We ran r2SCAN meta-GGA on InGaO3 II (under biaxial strain of +0.8% in the (11-20) plane) and found that its minimum optical phonon frequency ω_min at the Γ point (imaginary modes negative) is 85.02 cm-1, its average lattice thermal conductivity at 300 K is 22.17 W/m-K, its basal-plane (⊥ c) lattice thermal conductivity at T = 300 K is 23.60 W/m-K, its c-axis phonon thermal conductivity κph at T = 300 K is 19.31 W/m-K and its average κL at 300 K (isotopically pure) is 22.27 W/m-K. When the magnesium indium telluride Mg3InTe4 (Cmmm, orthorhombic) is calculated with PET-OMat-S (machine-learned potential), the minimum optical phonon frequency ω_min at the Γ point (imaginary modes negative) is 36.22 cm-1. When the calcium aluminum telluride CaAl2Te4 (P4/nbm, tetragonal) ((001) plane strained biaxially by +1%, remaining dimensions unchanged) is calculated with DFT (PBEsol), the minimum optical phonon frequency ω_min at the Γ point (imaginary modes negative) is 47.74 cm-1. We ran DFT (PBEsol) on HfNbCS (P-6m2, hexagonal) and found that its minimum optical phonon frequency ω_min at the Γ point (imaginary modes negative) is 86.74 cm-1, its phonon-limited basal-plane resistivity at 300 K is 22.18 uOhm cm, its ρc (phonon-limited, 300 K) is 52.74 uOhm cm, its λep is 0.557 and its electron MFP at 300 K is 4.966 nm. When CuC2N2Te2 (P-1, triclinic) is calculated with rVV10, the minimum optical phonon frequency ω_min at the Γ point (imaginary modes negative) is -33.94 cm-1. We ran DFT (PBEsol) on the cadmium molybdenum fluoride CdMoF6 (R-3, rhombohedral) (using the ZnMoF6 cell parameters) and found that its minimum optical phonon frequency ω_min at the Γ point (imaginary modes negative) is 113.6 cm-1. We ran DFT (PBEsol) on the zinc hafnium nitride ZnHfN2 (I-42d, tetragonal) (under biaxial strain of +1.6% in the (001) plane) and found that its minimum optical phonon frequency ω_min at the Γ point (imaginary modes negative) is 136.4 cm-1, its relative permittivity εr (electronic contribution, averaged over directions) is 6.896, its mean long-wavelength refractive index is 2.626 and its optical anisotropy Δn (ne − no) is 0.020. When the magnesium indium phosphide MgInP (P3m1, trigonal) is calculated with DFT (PBEsol), the minimum optical phonon frequency ω_min at the Γ point (imaginary modes negative) is 146.8 cm-1. When the Zr-Au-Ag compound Zr2AuAg (Cmmm, orthorhombic) (using the Zr2AuZn cell parameters) is calculated with DFT (PBEsol), the minimum optical phonon frequency ω_min at the Γ point (imaginary modes negative) is 87.60 cm-1. We ran MACE-MPA-0 (machine-learned potential) on the Sc-Cu-Ni compound Sc3CuNi2 (P4/mmm, tetragonal) and found that its minimum optical phonon frequency ω_min at the Γ point (imaginary modes negative) is 82.39 cm-1. We ran DFT (PBEsol) on the silver sodium indium bromide Ag2NaInBr4 (P2/m, monoclinic) and found that its minimum optical phonon frequency ω_min at the Γ point (imaginary modes negative) is 23.11 cm-1, its relative permittivity εr (electronic contribution, averaged over directions) is 5.797 and its mean long-wavelength refractive index is 2.408. We ran HSE12 on AgAl2O3Cl (Cm) and found that its minimum optical phonon frequency ω_min at the Γ point (imaginary modes negative) is 35.88 cm-1.